[DFT (r2SCAN)] MnGaAl (Amm2, #38): magnetic moment = 0.00 μB/formula unit
[PBE+D3(BJ)] MoReS3Se (P3m1, #156): magnetic moment = 0.23 μB/formula unit
[DFT-PBEsol] Cr2PAs (P-6m2, #187) (remark: another spin order may be lower): magnetic moment = 4.32 μB/formula unit
[DFT (r2SCAN)] SrCaAu2 (Pmma, #51): magnetic moment = 0.00 μB/formula unit
[DFT (r2SCAN)] MnSi2 (I4/mmm, #139): magnetic moment = 0.00 μB/formula unit
[DFT-PBE] MnSnTe3 (R3, #146) (remark: another spin order may be lower): magnetic moment = 3.15 μB/formula unit
[DFT (r2SCAN)] AlHfBO5 (P21/c, #14): magnetic moment = 0.00 μB/formula unit
[r2SCANh] Sr2MgMn2P2O2 (I4/mmm, #139): magnetic moment = 0.00 μB/formula unit
[hybrid DFT (HSE06)] MnNi12Ag3 (P4/mmm, #123) (remark: doubtful: the cells may be in different spin or electronic states, so their differences needn't come from the stated change; another spin order may be lower): magnetic moment = 13.32 μB/formula unit
[r2SCAN+rVV10] TaNF2 (P-6m2): magnetic moment = 0.00 μB/formula unit
[DFT (r2SCAN)] LaZr4Ru3Sn (P4/nmm, #129) (remark: the magnetic order is undecided): magnetic moment = 0.00 μB/formula unit
[r2SCAN+rVV10] KVBr6 (R-3, #148): magnetic moment = 0.00 μB/formula unit
[DFT (r2SCAN)] Zr5C3As2 (R-3m, #166): magnetic moment = 0.00 μB/formula unit
[r2SCAN+rVV10] Cs5U2S4AtCl8 (Immm, #71): magnetic moment = 0.00 μB/formula unit
[r2SCAN+U] CoFeF6 (Imma, #74): magnetic moment = 0.00 μB/formula unit
[BLYP] rock-salt NbC (Fm-3m): magnetic moment = 0.00 μB/formula unit